Computed values

According to r²SCAN, monoclinic Nb4Ru5Pt (C2/m) (remark: metallic, and in good metals electrons carry most of the heat) has a K/μ of 2.60, a longitudinal acoustic velocity of 5.81 km/s, a shear sound velocity of 2.93 km/s, an average sound speed v_avg of 3.29 km/s, a Debye temperature (Θ_D) of 392 K and a κ_min of 1.0 W m⁻¹ K⁻¹.
At the r²SCAN level, tetragonal ScPd2In4 (P4/mmm) shows an imaginary part of the interband dielectric function at 3 eV of 13 and an imaginary part of the interband dielectric function at 5 eV of 6.2.